Formula	Space group	Method	net spin moment [Bohr magnetons per atom]
AgCu2In3	Cm	r²SCAN	0.00